Simulation summary

| Crystal | Symmetry | System | Method | Result |
|---|---|---|---|---|
| La2Au2In | P4/mbm | - | r2SCAN | computed band gap with SOC 0.00 eV |
| WFe14Al | P4/mmm | - | r2SCAN | computed band gap with SOC 0.00 eV |
| MgHfCuIn | P4mm | - | r2SCAN | computed band gap with SOC 0.00 eV |
| Ca5Au2Sb | I4/mcm | - | r2SCAN | computed band gap with SOC 0.00 eV |
| Ga2BiAs | P-4m2 | - | HSE06 | computed band gap with SOC 0.00 eV |
| Sc5PdPt2 | Pbam | - | r2SCAN | computed band gap with SOC 0.00 eV |
| CuSc0.367Al0.633O2 | P63/mmc | chemically disordered alloy | HSE06 | computed band gap with SOC 3.54 eV; computed direct band gap 3.88 eV; computed E_g bowing factor 0.67 eV |
| NbAuZn2 | P4/mmm | - | r2SCAN | computed band gap with SOC 0.00 eV |
| Li4Sc3SbS8 | R-3m | - | HSE06 | computed band gap with SOC 1.79 eV |
| Pd6SnAs | P4/mmm | - | r2SCAN | computed band gap with SOC 0.00 eV |
| K4Y3ScSe8 | R-3m | - | HSE06 | computed band gap with SOC 2.43 eV |
| CuIrTe4 | C2/m | - | HSE06 | computed band gap with SOC 0.00 eV |
| Fe2IrPd | P4/mmm | - | r2SCAN | computed band gap with SOC 0.00 eV |
| GaAlBi2 | R3m | - | HSE06 | computed band gap with SOC 0.00 eV |
| Bi2Ta3S6 | P63/mcm | - | HSE06 | computed band gap with SOC 0.00 eV |
| WS0.067Te1.933 | P63/mmc | chemically disordered alloy | HSE06 | computed band gap with SOC 1.07 eV; computed direct band gap 1.37 eV; computed E_g bowing factor 0.58 eV |
| Sb0.75Bi1.25S3 | Pnma | chemically disordered alloy | HSE06 | computed band gap with SOC 1.57 eV; computed direct band gap 2.03 eV; computed E_g bowing factor 0.32 eV; optical bowing coefficient including spin–orbit interaction 0.54 eV |
| Li3CePa2Te6 | C2/m | - | r2SCAN+rVV10 | computed band gap with SOC 0.00 eV |
| Hf3Sn | P63/mmc | - | r2SCAN | computed band gap with SOC 0.00 eV |
| LiLaSb2 | P4/nmm | - | r2SCAN+rVV10 | computed band gap with SOC 0.00 eV |
| Cm(SO4)Cl | P21/c | - | r2SCAN | computed band gap with SOC 3.82 eV |
| Cu8Au4Ge | Pmm2 | - | r2SCAN | computed band gap with SOC 0.00 eV |
| NiBiAs | Pmn21 | - | HSE06 | computed band gap with SOC 0.00 eV |
| CaLaSn6 | P4/mmm | - | r2SCAN | computed band gap with SOC 0.00 eV |